First-principles data

## AsO2 (space group P2_1/m)
r²SCAN+rVV10 results
hole mass along the b-axis: 0.36 mₑ
hole mass 17° off the c-axis: 2.3 mₑ
hole effective mass at 17 degrees from the direction perpendicular to the bc plane: 6.7 mₑ

## KGa3Cl8 (space group C2/m)
r²SCAN+rVV10 results
hole mass along the b-axis: 3.3 mₑ
hole effective mass at 17 degrees from the direction perpendicular to the bc plane: 8.3 mₑ
hole mass 17° off the c-axis: 28 mₑ

## Nd7VO4Se8 (space group Pbam)
r²SCAN results
effective mass of holes in the c direction: 8.3 mₑ
hole mass along the b-axis: 46 mₑ

## TaNbIr2Ge2 (space group Pm)
r²SCAN results
mh* (⊥ ab plane): 0.75 mₑ
hole mass along the b-axis: 0.75 mₑ
hole effective mass along the a axis: 0.76 mₑ

## CaPdF6 (space group R-3m)
r²SCAN results
hole effective mass in the ab plane: 3.9 mₑ
effective mass of holes in the c direction: 11 mₑ

## Ca2Ti2SnO8 (space group C2/m)
r²SCAN results
hole mass along the b-axis: 2.2 mₑ
hole effective mass along a direction 23° from [101]: 6.5 mₑ
hole effective mass along a direction 19° from [10−1]: 8.2 mₑ

## BaMg2V2O8 (space group I4_1/acd)
r²SCAN results
hole effective mass in the ab plane: 12 mₑ
effective mass of holes in the c direction: 6.8 mₑ

## TlSc2IO8 (space group Cmmm)
r²SCAN results
hole mass along the b-axis: 2.0 mₑ
hole effective mass along the a axis: 2.1 mₑ
effective mass of holes in the c direction: 2.5 mₑ

## AuSbSe2 (space group R-3m)
r²SCAN+rVV10 results
hole effective mass in the ab plane: 0.76 mₑ
effective mass of holes in the c direction: 0.47 mₑ

## α-MoCl3
r²SCAN+U+rVV10 results
hole mass 2° off the c-axis: 2.3 mₑ
hole mass along the b-axis: 3.8 mₑ
hole effective mass at 2 degrees from the direction perpendicular to the bc plane: 3.9 mₑ

## Nd2WO6 (space group P212121)
r²SCAN results
hole effective mass along the a axis: 9.4 mₑ
effective mass of holes in the c direction: 17 mₑ
hole mass along the b-axis: 21 mₑ

## CaLaF5 (space group C2/c)
r²SCAN results
hole effective mass along a direction 8° from [101]: 1.7 mₑ
hole effective mass along a direction 8° from [10−1]: 8.0 mₑ
hole mass along the b-axis: 34 mₑ

## K2Mo2O5(SeO3)2 (space group Pnma)
r²SCAN results
hole mass along the b-axis: 5.3 mₑ
hole effective mass along the a axis: 6.0 mₑ
effective mass of holes in the c direction: 7.0 mₑ

## Ca6AsN2I3 (space group C2/m)
r²SCAN+rVV10 results
hole effective mass along a direction 5° from [10−1]: 5.9 mₑ
hole mass along the b-axis: 8.5 mₑ
hole effective mass along a direction 2° from [101]: 8.5 mₑ

## Mg2GeO4 (space group Fddd)
r²SCAN results
hole effective mass along the a axis: 0.86 mₑ
effective mass of holes in the c direction: 3.8 mₑ
hole mass along the b-axis: 6.5 mₑ

## Ca3Cr2O8 (space group C2)
r²SCAN+U results
hole effective mass along the a axis: 5.7 mₑ
hole mass along the b-axis: 7.9 mₑ
mh* (⊥ ab plane): 23 mₑ